{"compound": "NbRuIrCo", "space_group": "Pmmm", "system": "-1.6% biaxial strain in the (001) plane", "method": "DFT-r2SCAN", "minimum optical phonon frequency ω_min at the Γ point (imaginary modes negative) [cm^-1]": 150.0}
{"compound": "Zr2VAl3", "space_group": "R-3m", "system": "+2.4% uniaxial strain along [0001]", "method": "DFT-r2SCAN", "minimum optical phonon frequency ω_min at the Γ point (imaginary modes negative) [cm^-1]": 142.6}
{"compound": "LaCu2BiO2Se2", "space_group": "P4mm, no. 99", "system": "under biaxial strain of +1.5% in the (100) plane, other dimensions fixed", "method": "DFT-PBEsol", "minimum optical phonon frequency ω_min at the Γ point (imaginary modes negative) [cm^-1]": 39.34}
{"compound": "Zn2HgAsI3", "space_group": "Pm", "system": "+2.4% biaxial strain in the (010) plane", "method": "DFT-r2SCAN", "minimum optical phonon frequency ω_min at the Γ point (imaginary modes negative) [cm^-1]": 24.01}
{"compound": "MoPtAl2", "space_group": "P4/mmm, no. 123", "system": "(001) biaxial strain, ε = -2%", "method": "PET-MAD-S 1.6 (machine-learned potential)", "minimum optical phonon frequency ω_min at the Γ point (imaginary modes negative) [cm^-1]": 122.2}
{"compound": "antiperovskite La3InO", "space_group": "Pm-3m, no. 221", "method": "DFT-r2SCAN", "minimum optical phonon frequency ω_min at the Γ point (imaginary modes negative) [cm^-1]": 86.67}
{"compound": "ordered LuTe0.5S0.5", "space_group": "R3m, no. 160", "method": "DFT-HSE06", "minimum optical phonon frequency ω_min at the Γ point (imaginary modes negative) [cm^-1]": 100.1}
{"compound": "Ba2TiSnSe6", "space_group": "Fm-3m, no. 225", "method": "DFT-PBEsol", "minimum optical phonon frequency ω_min at the Γ point (imaginary modes negative) [cm^-1]": -89.59}
{"compound": "SrAg2Zn2", "space_group": "I4/mmm, no. 139", "method": "DFT-PBEsol", "minimum optical phonon frequency ω_min at the Γ point (imaginary modes negative) [cm^-1]": 49.82}
{"compound": "LuAgSSe", "space_group": "R-3m", "system": "-1.5% biaxial strain in the (11-20) plane", "method": "DFT-r2SCAN", "minimum optical phonon frequency ω_min at the Γ point (imaginary modes negative) [cm^-1]": 46.91, "average high-frequency dielectric constant": 7.603, "n_avg (long-wavelength limit, mean over directions)": 2.757}
{"compound": "GeSi10C", "space_group": "P3m1, no. 156", "system": "(0001) biaxial strain, ε = -2%", "method": "DFT-r2SCAN", "minimum optical phonon frequency ω_min at the Γ point (imaginary modes negative) [cm^-1]": 69.51}
{"compound": "KAg3ZrSe4", "space_group": "P-43m", "system": "+1.6% uniaxial strain along [110]", "method": "HISS", "minimum optical phonon frequency ω_min at the Γ point (imaginary modes negative) [cm^-1]": 39.34}
{"compound": "Nb2Cu", "space_group": "P2_1/m, no. 11", "system": "same cell size and shape as V2Cu", "method": "DFT-PBEsol", "minimum optical phonon frequency ω_min at the Γ point (imaginary modes negative) [cm^-1]": 125.4}
{"compound": "W5Mo4", "space_group": "I4/mmm, no. 139", "method": "EAM (force field)", "minimum optical phonon frequency ω_min at the Γ point (imaginary modes negative) [cm^-1]": 112.5}
{"compound": "CdLa3Y2", "space_group": "P4/mmm, no. 123", "method": "DFT-r2SCAN", "minimum optical phonon frequency ω_min at the Γ point (imaginary modes negative) [cm^-1]": 42.43}
{"compound": "ScO2", "space_group": "C2/m, no. 12", "system": "uniaxial [100] strain of +1.5%", "method": "PET-OMat-S+D3(BJ) (machine-learned potential)", "minimum optical phonon frequency ω_min at the Γ point (imaginary modes negative) [cm^-1]": 193.3}
{"compound": "rock-salt ScS", "space_group": "Fm-3m", "system": "-2.25% uniaxial strain along [001], other dimensions held", "method": "SOGGA", "minimum optical phonon frequency ω_min at the Γ point (imaginary modes negative) [cm^-1]": 330.6}
{"compound": "Mo2GaC", "space_group": "R3m, no. 160", "method": "DFT-HSE06", "minimum optical phonon frequency ω_min at the Γ point (imaginary modes negative) [cm^-1]": 116.4}
{"compound": "wurtzite BP", "system": "(11-20) biaxial strain, ε = +2.25%", "method": "PET-OMAD-S (machine-learned potential)", "minimum optical phonon frequency ω_min at the Γ point (imaginary modes negative) [cm^-1]": 196.1}
{"compound": "ordered AlP0.5Sb0.5", "space_group": "P3m1, no. 156", "system": "uniaxial [11-20] strain of -3%", "method": "DFT-r2SCAN", "minimum optical phonon frequency ω_min at the Γ point (imaginary modes negative) [cm^-1]": 73.47, "orientation-averaged phonon thermal conductivity at 300 K [W m⁻¹ K⁻¹]": 36.29, "lattice contribution to the thermal conductivity normal to the c axis at 300 K [W m⁻¹ K⁻¹]": 41.87, "phonon thermal conductivity along the c-axis at 300 K [W m⁻¹ K⁻¹]": 25.12, "average κL at 300 K (isotopically pure) [W m⁻¹ K⁻¹]": 37.15}
{"compound": "Mn6InGaC2", "space_group": "Fm-3m", "method": "DFT-PBEsol", "minimum optical phonon frequency ω_min at the Γ point (imaginary modes negative) [cm^-1]": 120.9}
{"compound": "ordered Mg0.75Zn0.25Ge2", "space_group": "R-3m, no. 166", "method": "DFT-r2SCAN", "minimum optical phonon frequency ω_min at the Γ point (imaginary modes negative) [cm^-1]": -66.05}
{"compound": "Ti4Ru3Cu", "space_group": "Pmmm", "system": "on the lattice of Ti4Co3Cu", "method": "DFT-PBEsol", "minimum optical phonon frequency ω_min at the Γ point (imaginary modes negative) [cm^-1]": 78.03}
{"compound": "Ca2Rh2Hg", "space_group": "Immm, no. 71", "system": "same cell size and shape as Ca2Rh2Zn", "method": "DFT-r2SCAN", "minimum optical phonon frequency ω_min at the Γ point (imaginary modes negative) [cm^-1]": 67.07}
{"compound": "Ba4C3F", "space_group": "Pm-3m", "method": "SevenNet-0 (machine-learned potential)", "minimum optical phonon frequency ω_min at the Γ point (imaginary modes negative) [cm^-1]": 60.53}
{"compound": "Cs2PdO2", "space_group": "Cmc2_1, no. 36", "method": "DFT-PBEsol", "minimum optical phonon frequency ω_min at the Γ point (imaginary modes negative) [cm^-1]": 17.79}
{"compound": "stannite-type Cu2CdSnTe4", "method": "DFT (LDA)", "minimum optical phonon frequency ω_min at the Γ point (imaginary modes negative) [cm^-1]": 44.65}
{"compound": "ordered Cd0.25Zn0.75Se0.75Te0.25", "space_group": "Cm, no. 8", "system": "uniaxial [001] strain of +1.5%", "method": "Stillinger-Weber (force field)", "minimum optical phonon frequency ω_min at the Γ point (imaginary modes negative) [cm^-1]": 68.94}
{"compound": "SrSi2", "space_group": "R-3m, no. 166", "method": "PET-OMat-S (machine-learned potential)", "minimum optical phonon frequency ω_min at the Γ point (imaginary modes negative) [cm^-1]": 91.12}
{"compound": "CuInTe2", "space_group": "I-42d, no. 122", "method": "DFT-r2SCAN", "minimum optical phonon frequency ω_min at the Γ point (imaginary modes negative) [cm^-1]": 51.25}
{"compound": "Ta2W4Mo", "space_group": "R-3m, no. 166", "method": "DFT-PBEsol", "minimum optical phonon frequency ω_min at the Γ point (imaginary modes negative) [cm^-1]": 133.4}
{"compound": "Pt3Au2Cu", "space_group": "P-3m1", "system": "-1.5% uniaxial strain along [1-100]", "method": "DFT-HSE06", "minimum optical phonon frequency ω_min at the Γ point (imaginary modes negative) [cm^-1]": 28.79}